DFT results

According to HSE06, Be15SnTe8S8 [C2] (carriers: holes) has a hole mass m_h along the lowest-mass direction with the HSE06 hybrid functional of 1.41 m_e, a maximum effective mass of holes over all directions with the HSE06 hybrid functional of 2.98 m_e, an assured m*_DOS,h (HSE06) of 2.13 m_e, a HSE06 hole complexity factor of 1.2, an assured hole Fermi surface complexity factor (HSE06) of 1.2 and a HSE06 minimum direct VB1–VB2 splitting near the VBM of 1.20 eV.